| Compound | Symmetry | Functional | Result |
|---|---|---|---|
| Ir4Cd | R-3m | r2SCAN | conventional cell volume (hexagonal axes, 15 atoms) 226.5 Å³ |
| PtCu$_2$Al | I-4m2 | MACE-MPA-0 (machine-learned potential) | unit cell volume (Z = 2) 106.5 Å³; volume per atom 13.31 Å³ |
| TiCoAgAl | P4mm | SCAN | cell volume V 56.06 Å³; number of atoms in the cell 4 |
| orthorhombic perovskite calcium zirconate | - | r2SCAN+rVV10 | unit cell volume 256.0 Å³; number of formula units Z 4 |
| AgHgInS3 | Cm | PBEsol | conventional cell volume 292.7 Å³; number of formula units Z 2; volume per atom 24.39 Å³ |
| Tl$_3$Ta$_{24}$S$_{16}$ | P2 | r2SCAN | volume of the unit cell (43 atoms) 857.9 Å³ |
| NaZnP | P6$_3$/mmc | r2SCAN | conventional cell volume 119.3 Å³; number of atoms in the cell 6 |
| NbIr | Pmma | PBEsol | unit cell volume (4 atoms) 62.56 Å³; volume per atom 15.64 Å³ |
| MgBe$_2$Cl$_6$ | P-4n2 | PBE | cell volume V (18 atoms) 483.3 Å³; volume per atom 26.85 Å³ |
| GaAl$_2$PAs$_2$ | I-4m2 | PET-MAD-S 1.6 (machine-learned potential) | volume of the unit cell (12 atoms) 265.0 Å³ |
| Sc$_3$Hf$_2$N$_4$ | C2/m | PET-OMAD-S (machine-learned potential) | unit cell volume (Z = 2) 225.5 Å³ |
| TlNb$_8$P$_4$Se$_8$ | P-6m2 | r2SCAN+rVV10 | cell volume (21 atoms) 469.1 Å³ |